Simulation summary

When fcc Cu(100) covered by hexagonal Sr(0001), fit 4 is calculated with r2SCAN+rVV10, the work of separation is 1.89 J/m², the shortest distance across is 2.78 Å and the contact potential is -1.82 eV.